First-principles data

monoclinic Cu3O4Zr (C2/m, No. 12); r²SCAN+U; bulk modulus 88 GPa